We ran GGA-PBEsol on CSi3 (P3m1) and found that its unit-cell volume (8 atoms) is 116.5 Å³.
When HgCdSTe (P4/mmm, no. 123) is calculated with GGA-PBEsol, the cell volume is 95.02 Å³ and the number of atoms in the cell is 4.
We ran r2SCAN meta-GGA on the magnesium cadmium sulfide Mg3CdS4 (Cmmm, no. 65) and found that its unit-cell volume is 292.9 Å³, its number of atoms in the cell is 16 and its volume per atom is 18.31 Å³.
We ran r2SCAN meta-GGA on CdBa2Ge2O7 (P-421m, no. 113) and found that its unit cell volume is 415.4 Å³ and its number of atoms in the cell is 24.
We ran BEEF-vdW on NaKZnS2 (P3m1) and found that its conventional cell volume (Z = 1) is 129.0 Å³.
We ran r2SCAN meta-GGA on the copper phosphide Cu8P (Cmcm, no. 63) and found that its unit cell volume (36 atoms) is 417.2 Å³.
We ran r2SCAN+rVV10 on the barium strontium tin sulfide BaSrSnS3 (P3m1, no. 156) and found that its volume of the conventional unit cell (Z = 1) is 169.0 Å³.
We ran r2SCAN meta-GGA on NiCuAl2 (Cmmm) and found that its cell volume V (Z = 4) is 196.3 Å³.
When K2Ag2SiGeO6 (C2) is calculated with r2SCAN meta-GGA, the cell volume (24 atoms) is 347.7 Å³.
We ran r2SCAN meta-GGA on BaNi3As2 (C2/m) and found that its conventional cell volume is 431.3 Å³ and its number of formula units Z is 4.
When Cu2In (Cmcm) is calculated with r2SCAN+SOC, the conventional cell volume is 179.5 Å³, the number of atoms in the cell is 12 and the volume per atom is 14.96 Å³.
We ran r2SCAN meta-GGA on PbBaBr3Cl (Pmn21, no. 31) and found that its volume of the unit cell is 377.3 Å³ and its number of formula units Z is 2.